| Formula | Space group | Method | Result |
|---|---|---|---|
| TiSnPtS<sub>6</sub> | R3 | SCAN+rVV10 | cell volume (hexagonal axes) 560.4 Å³; number of atoms in the cell 27 |
| IrPt4Al7 | P2/m | GGA-PBE | cell volume (12 atoms) 208.8 Å³; volume per atom 17.40 Å³ |